Calculated properties

1. Fe2Ni3Pt2 (C2/m): DFT-HSE06 calculated energy gap 0.00 eV